Computed values

Q: What does r²SCAN+rVV10 give for In1 Rb1 Te2 (I4/mcm)?
A: The theoretical minimum direct band gap is 1.68 eV.